{"compound": "TaNi5", "space_group": "P4/mmm", "method": "SevenNet-l3i5 (machine-learned potential)", "elastic constant C11 [GPa]": 176.7, "elastic constant C12 [GPa]": 211.9, "elastic constant C13 [GPa]": 138.5, "elastic constant C33 [GPa]": 295.7, "elastic constant C44 [GPa]": 54.68}
{"compound": "K2SnCl6", "space_group": "P-3m1", "method": "GGA-PBEsol", "elastic constant C11 [GPa]": 30.15, "elastic constant C12 [GPa]": 9.91, "elastic constant C13 [GPa]": 0.61, "elastic constant C33 [GPa]": 7.51, "elastic constant C44 [GPa]": -1.74, "highest zone-centre vibration of the computed cell [cm⁻¹]": 300.8}